DFT results

With HSE06, we obtain for C13H13ClCuN2O2 (P-1) a magnitude of the largest Cu magnetic moment within atomic spheres of 0.70 μB. With HSE06, we obtain for KNa2UBr6 (R3) a magnitude of the largest U magnetic moment within atomic spheres of 2.79 μB.